First-principles data

compound & symmetry & method & vibrational zero-point energy at the r²SCAN level [meV/atom] & r²SCAN maximum phonon frequency ω_max [1/cm] & minimum r2SCAN phonon frequency at cell-doubling zone-boundary points (negative if imaginary) [1/cm] & upper bound over lower bound of the lowest forbidden phonon frequency range (DFT-r2SCAN, 1 if there is none) & r2SCAN harmonic volumetric specific heat at 298 K [MJ/(m³·K)] \\
\hline
NiTaO4 & I41md & harmonic phonons (r2SCAN, with PBEsol+U's Born charges) & 69.5 & 847 & 57 & 1.02 & 2.931 \\